| formula | space group | functional | magnetic moment [μB/formula unit] |
|---|---|---|---|
| NbGaCl6 | R-3 | r²SCAN+D4 | 0.00 |
| RaThInP3 | Cmcm | r2SCAN meta-GGA | 0.00 |